First-principles data

crystal; symmetry; system; functional; remark; result
alpha-gallium(III) nitride; -; O-on-N substitution next to an As-on-N substitution; hybrid DFT (HSE06); -; "ε(2+/+) − E_v 0.07 eV; E_c − ε(2+/+) 3.13 eV"
MgAgSb; I-4c2; C on Sb's site; r2SCAN with HSE06 band edges; -; "acceptor ionization energy (0/−) 0.00 eV; E_c − ε(0/−) 0.29 eV"
KBePO4 (potassium beryllium phosphate); Pna2_1; Ga-on-Be substitution; r2SCAN with HSE06 band edges; -; "ε(+/−) − E_v 4.72 eV; E_c − ε(+/−) 2.49 eV"
SrCaTeSe; R3m; Li-on-Sr substitution; r2SCAN+rVV10 with HSE06 band edges; further charges may be stable; "acceptor ionization energy (0/−) 0.38 eV; E_c − ε(0/−) 2.04 eV"
chalcopyrite beryllium silicon nitride; -; C-on-N substitution; r2SCAN with HSE06 band edges; -; "ε(3+/2+) − E_v 0.02 eV; E_c − ε(3+/2+) 4.85 eV; ε(2+/+) − E_v 0.41 eV; E_c − ε(2+/+) 4.46 eV; ε(+/0) − E_v 0.98 eV; donor ionization energy (+/0) 3.89 eV"
amorphous Al40O60; -; Zn-on-Al substitution, site-to-site average; hybrid DFT (HSE06); "this method failed its lab check; a learned potential made the glass"; "acceptor ionization energy (0/−) 0.89 eV; E_c − ε(0/−) 4.57 eV"
double perovskite Ba2CaTeO6; -; Li-on-Ca substitution; r2SCAN with HSE06 band edges; further charges may be stable; "acceptor ionization energy (0/−) 0.81 eV; E_c − ε(0/−) 4.42 eV"
Ga(IO3)3 (gallium(III) iodate); P6_3; Zn-on-Ga substitution; hybrid DFT (HSE06); further charges may be stable; "ε(3+/+) − E_v 0.61 eV; E_c − ε(3+/+) 4.30 eV; ε(+/−) − E_v 0.97 eV; E_c − ε(+/−) 3.93 eV"
Hg3CdS4; I-42m; Hg vacancy, crystallographic site 4d, (x, y, z) = (0, 0.5, 0.25); hybrid DFT (HSE06); further charges may be stable; "ε(4+/2+) − E_v 0.44 eV; E_c − ε(4+/2+) 0.37 eV; ε(2+/0) − E_v 0.53 eV; E_c − ε(2+/0) 0.29 eV; ε(0/2−) − E_v 0.76 eV; E_c − ε(0/2−) 0.06 eV"
3C-carborundum; F-43m; C vacancy next to an Al-on-Si substitution; DFT (r2SCAN); -; ε(+/0) − E_v 1.65 eV
Sc6TeO12; R-3; interstitial H; r2SCAN with HSE06 band edges; -; "ε(+/−) − E_v 3.83 eV; E_c − ε(+/−) 1.58 eV"
alpha-quartz silicon dioxide; P3_221; S-on-O substitution next to a Mg-on-Si substitution; hybrid DFT (HSE06); "Mg_Si–S_O(+3) has rearranged away from the named sites; Mg_Si–S_O(+3) may not be converged; the host may rearrange around Mg_Si–S_O(+3)"; "ε(3+/2+) − E_v 0.71 eV; E_c − ε(3+/2+) 7.07 eV"
Zn2AlO2N; Cmc2_1; Li-on-Zn substitution; hybrid DFT (HSE06); further charges may be stable; "acceptor ionization energy (0/−) 1.39 eV; E_c − ε(0/−) 1.92 eV"
alpha-cristobalite germanium oxide; P4_12_12; O vacancy; hybrid DFT (HSE06); -; "ε(2+/0) − E_v 1.82 eV; E_c − ε(2+/0) 3.62 eV"
Li2O (lithia); Fm-3m; N-on-O substitution; r2SCAN with HSE06 band edges; -; "ε(+/0) − E_v 1.21 eV; donor ionization energy (+/0) 5.44 eV; acceptor ionization energy (0/−) 3.10 eV; E_c − ε(0/−) 3.56 eV"
Si2Se; Cmcm; Cl on Se's site; hybrid DFT (HSE06); -; "ε(+/0) − E_v 0.20 eV; donor ionization energy (+/0) 0.30 eV"
β-Li3TaO4; C2/c; interstitial O; hybrid DFT (HSE06); -; "ε(2+/+) − E_v 0.57 eV; E_c − ε(2+/+) 5.64 eV; ε(+/0) − E_v 1.18 eV; donor ionization energy (+/0) 5.03 eV; ε(0/2−) − E_v 3.88 eV; E_c − ε(0/2−) 2.33 eV"
GaNbO4 (gallium orthoniobate); C2/m; Nb vacancy; r2SCAN with HSE06 band edges; further charges may be stable; "ε(2−/5−) − E_v 3.46 eV; E_c − ε(2−/5−) 1.66 eV"
KSrCoH6; F-43m; Ho-on-Sr substitution; hybrid DFT (HSE06); "further charges may be stable; 4f levels left out"; "ε(+/0) − E_v 3.97 eV; donor ionization energy (+/0) 0.40 eV"
Sr6ScAl(BO3)6; R-3; Be on B's site; DD-RSH-CAM; further charges may be stable; "ε(+/−) − E_v 2.83 eV; E_c − ε(+/−) 6.21 eV"
PtS (platinum monosulfide); P4_2/m; Cl-on-S substitution; DD-RSH-CAM; -; "ε(+/0) − E_v 1.14 eV; donor ionization energy (+/0) 0.04 eV"
SrY2S4; Cmcm; N-on-S substitution, frac. coords [0, 0.27, 0.61], Wyckoff symbol 8f; hybrid DFT (HSE06); further charges may be stable; "ε(3+/0) − E_v 0.49 eV; E_c − ε(3+/0) 1.75 eV; acceptor ionization energy (0/−) 0.56 eV; E_c − ε(0/−) 1.68 eV"
pyrite-type stannic oxide; Pa-3; O interstitial; DD-RSH-CAM; -; "ε(2+/+) − E_v 1.38 eV; E_c − ε(2+/+) 2.04 eV; ε(+/0) − E_v 1.88 eV; donor ionization energy (+/0) 1.54 eV"
SrP3; C2/m; P vacancy, 4i site at (0.33, 0, 0.34); hybrid DFT (HSE06); further charges may be stable; "ε(+/0) − E_v 0.94 eV; donor ionization energy (+/0) 0.03 eV"
LaSiP3; P21/c; S on P's site, site 4e at 0.32 0.71 0.74; hybrid DFT (HSE06); -; "ε(+/0) − E_v 1.25 eV; donor ionization energy (+/0) 0.02 eV"
tetragonal BaO2; I4/mmm; C on O's site; hybrid DFT (HSE06); further charges may be stable; "ε(+/0) − E_v 1.05 eV; donor ionization energy (+/0) 2.76 eV"
Cu3Ga3Te4Se2; C2; N-on-Te substitution, Wyckoff position 4c at (0.08, 0.25, 0.56); r2SCAN+rVV10 with HSE06 band edges; -; "acceptor ionization energy (0/−) 0.03 eV; E_c − ε(0/−) 1.28 eV"
BaTe2F10; C2/c; F vacancy, frac. coords [0.17, 0.1, 0.46], Wyckoff symbol 8f; DD-RSH-CAM; further charges may be stable; "ε(+/−) − E_v 5.53 eV; E_c − ε(+/−) 3.54 eV"
anti-bixbyite trimagnesium dinitride; -; Si-on-N substitution, site 8a: 0 0 0; r2SCAN with HSE06 band edges; further charges may be stable; "ε(3+/+) − E_v 1.59 eV; E_c − ε(3+/+) 1.16 eV; ε(+/0) − E_v 1.61 eV; donor ionization energy (+/0) 1.15 eV; acceptor ionization energy (0/−) 2.18 eV; E_c − ε(0/−) 0.58 eV"
Ca2SnO4 (dicalcium stannate); Pbam; Sn interstitial; DD-RSH-CAM; further charges may be stable; "ε(+/0) − E_v 4.52 eV; donor ionization energy (+/0) 1.44 eV; ε(0/2−) − E_v 4.81 eV; E_c − ε(0/2−) 1.14 eV"
Sr5CaAl2O8F2; Fmm2; Ho-on-Ca substitution; r2SCAN with HSE06 band edges; "further charges may be stable; 4f levels left out"; "ε(+/0) − E_v 5.04 eV; donor ionization energy (+/0) 0.95 eV"
BaCa2Si3O9; P-1; O vacancy, 2i site at (0.23, 0.6, 0.88); hybrid DFT (HSE06); -; "ε(2+/0) − E_v 2.66 eV; E_c − ε(2+/0) 3.86 eV; acceptor ionization energy (0/−) 6.31 eV; E_c − ε(0/−) 0.20 eV"